First-principles data

With PET-MAD-S 1.6 (machine-learned potential), we obtain for gamma-Si3N4 in Fd-3m a unit cell volume (Z = 8) of 461.4 Å³ and a volume per atom of 8.239 Å³.
Calculations on YIn$_{2}$GaSb$_{4}$ in Pmm2 with DFT-PBE yield a unit cell volume (Z = 1) of 223.2 Å³ and a volume per atom of 27.89 Å³.
Calculations on CuIn$_{2}$AsSe$_{2}$ in I$\bar{4}$m2 with r²SCAN+rVV10 yield a unit cell volume of 306.2 Å³ and a number of formula units Z of 2.
Calculations on defect chalcopyrite ZnGa$_{2}$Te$_{4}$ in I$\bar{4}$ with rSCAN yield a unit cell volume (14 atoms) of 428.5 Å³ and a volume per atom of 30.61 Å³.
Calculations on Mn3TiN3 in Pm-3m with DFT-r2SCAN yield a unit cell volume of 71.82 Å³ and a number of formula units Z of 1.
Calculations on K$_{2}$HfZr$_{3}$O$_{9}$ in R3m with DFT-r2SCAN yield a unit cell volume (hexagonal axes) of 684.5 Å³ and a number of formula units Z of 3.
Calculations on cubic Sr2NiWO6 in Fm-3m with DFT-PBEsol yield a unit cell volume of 481.9 Å³ and a number of formula units Z of 4.
Calculations on Pb8Se7Te in C2/m with DFT-PBEsol yield a unit cell volume of 924.4 Å³ and a number of formula units Z of 2.
With DFT-r2SCAN, we obtain for BaSrHfZrO$_{6}$ in P2/m a unit cell volume of 143.5 Å³ and a number of formula units Z of 1.
Calculations on LaAl$_{2}$BiO$_{6}$ in R32 with DFT-PBEsol yield a unit cell volume (hexagonal axes, 30 atoms) of 322.9 Å³ and a volume per atom of 10.76 Å³.
With SevenNet-0 (machine-learned potential), we obtain for MgZnTe$_{2}$ in Cm a unit cell volume of 511.1 Å³ and a number of formula units Z of 4.
Calculations on Rb$_{2}$PbMgBr$_{6}$ in C2/m with r²SCAN+rVV10 yield a unit cell volume (Z = 2) of 645.6 Å³.